Compound  Symmetry  Theory  Result
Al<sub>2</sub>Ir<sub>4</sub>FeB  No. 38  r2SCAN  volume of the conventional unit cell 205.6 Å³; number of atoms in the cell 16
NbTa<sub>3</sub>O<sub>10</sub>  No. 1  MACE-MPA-0 (machine-learned potential)  cell volume V 174.7 Å³; number of atoms in the cell 14; volume per atom 12.48 Å³
Ga<sub>3</sub>In<sub>2</sub>N<sub>2</sub>As<sub>3</sub>  No. 44  HSEsol  cell volume 379.5 Å³; number of atoms in the cell 20
Sr<sub>3</sub>As<sub>2</sub>O<sub>8</sub>  No. 166  r2SCAN+rVV10  unit cell volume (hexagonal axes) 534.7 Å³; number of formula units Z 3
C<sub>16</sub>H<sub>14</sub>Cu<sub>2</sub>I<sub>2</sub>S<sub>2</sub>  No. 2  r2SCAN+rVV10  unit cell volume 900.0 Å³; number of formula units Z 2
Pd<sub>3</sub>HfSi<sub>4</sub>  No. 6  PBEsol  unit cell volume 127.0 Å³; number of atoms in the cell 8
hexagonal antiperovskite Ba<sub>3</sub>LiN  -  PBEsol  unit cell volume 388.1 Å³; number of atoms in the cell 10; volume per atom 38.81 Å³
Sc<sub>2</sub>Sr<sub>3</sub>BaO<sub>6</sub>  No. 5  SevenNet-l3i5 (machine-learned potential)  unit cell volume 406.5 Å³; number of atoms in the cell 24; volume per atom 16.94 Å³
Ni<sub>13</sub>Pr<sub>3</sub>B<sub>2</sub>  No. 191  r2SCAN  conventional cell volume (Z = 1) 236.5 Å³
SrFe2Si2  I4/mmm  PBE  volume of the conventional unit cell 171.6 Å³; number of formula units Z 2
sulvanite-type TaCu<sub>3</sub>S<sub>4</sub>  -  r2SCAN  volume of the conventional unit cell (Z = 1) 165.8 Å³
C<sub>13</sub>H<sub>19</sub>N<sub>5</sub>O<sub>3</sub>  No. 2  r2SCAN+rVV10  volume of the unit cell (Z = 2) 700.8 Å³
Pb<sub>7</sub>S<sub>2</sub>SeTe<sub>4</sub>  No. 160  PET-MAD-S 1.6 (machine-learned potential)  cell volume V (hexagonal axes, Z = 3) 1335 Å³
PbCdAsSb  No. 8  PBEsol  volume of the unit cell 257.2 Å³; number of formula units Z 2; volume per atom 32.15 Å³
B1 MgS  -  RPBE  cell volume 146.7 Å³; number of atoms in the cell 8
ThS<sub>2</sub>O<sub>8</sub>  No. 119  r2SCAN+rVV10  cell volume (22 atoms) 293.9 Å³